Simulation summary

Crystal, Space group, System, Method, PBEsol phonon thermal conductivity in the c direction at 300 K from the Boltzmann transport equation [W/m·K]
FrUTaO6, P21, temperature: 300, DFT (PBEsol), 1.10